When SrCa₃Mg₄Si₈O₂₄ (space group P2, monoclinic) is calculated with DFT (r2SCAN), the total spin moment per formula unit is 0.00 μB.
When Sr₂ScWO₆ (space group R3̄, rhombohedral) is calculated with r2SCAN+U, the net moment per formula unit is 0.00 μB.
We ran DFT (r2SCAN) on ScHfIrCo (space group F4̄3m, cubic) and found that its net magnetic moment is 1.07 μB/formula unit.
We ran r2SCAN+rVV10 on BaHgS₂ (space group Pmc2₁, orthorhombic) and found that its magnetic moment is 0.00 μB per formula unit.
When InCoO₂ (space group P4₁2₁2, tetragonal) is calculated with PBE+U, the total magnetic moment is 0.00 μB per formula unit.
We ran DFT (r2SCAN) on KBaNbO4 (space group C2/m) and found that its total spin moment is 0.00 μB/formula unit.
We ran DFT (LDA) on Ba₃V₂O₆ (space group I4/mmm, tetragonal) (remark: another spin order may be lower) and found that its total magnetic moment is 3.20 μB per formula unit.
We ran DFT (PBEsol) on Nb₆Co₇ μ phase (remark: other calculations of this phase find no net moment) and found that its net magnetic moment is 0.98 μB/formula unit.
When B2 MgHg is calculated with DFT (r2SCAN), the net magnetic moment is 0.00 μB per formula unit.
We ran DFT (PBE) on Fe₂Pt₃Pd₃ (space group P4mm, tetragonal) (remark: another spin order may be lower) and found that its magnetic moment is 8.67 μB per formula unit.
We ran DFT (PBE) on Pd3AuGa4 (space group R3) and found that its total moment μ_tot is 0.00 μB per formula unit.
When K₃IrO₅ (space group C2/m, monoclinic) is calculated with DFT (r2SCAN), the total spin moment per formula unit is 0.00 μB.
We ran r2SCAN+U on RbMgVCl₆ (space group P312, trigonal) and found that its total magnetic moment per formula unit is 2.00 μB.
We ran DFT (r2SCAN) on NaV₂O₅ (space group Pmmn, orthorhombic) (remark: in its own antiferromagnetic order) and found that its magnetic moment is 0.00 μB per formula unit.
We ran r2SCAN+U+rVV10 on K₃Na₃VI₈ (space group R3̄m, rhombohedral) and found that its magnetic moment is 3.0 μB/formula unit.
We ran r2SCAN+U+rVV10 on MnInBr₃ (space group Pnma, orthorhombic) and found that its magnetic moment is 0.00 μB per formula unit.